Simulation summary

Te₂Se in R3m, No. 160 by r2SCAN+rVV10 and r2SCAN => frequency of the most intense Raman mode 135 cm⁻¹, percentage of the total Raman spectral area in the strongest line 56, scattering efficiency of the strongest Raman line 200000 ×10⁻⁹ per cm per sr, total Raman scattering efficiency 350000 ×10⁻⁹ per cm per sr, isotropic average of the electronic dielectric tensor 22.41
CaInAlF6 in P312 by r²SCAN => frequency of the most intense Raman mode 521 cm⁻¹, percentage of the total Raman spectral area in the strongest line 42, scattering efficiency of the strongest Raman line 14 ×10⁻⁹ per cm per sr, total Raman scattering efficiency 34 ×10⁻⁹ per cm per sr, isotropic average of the electronic dielectric tensor 2.31